DFT results

1. epsilon1-Cu₃Ge (010) (space group Pmmn): the study of adsorption in HSE06 (starting from r²SCAN's structures) S adsorption energy (HSE06) -0.42 eV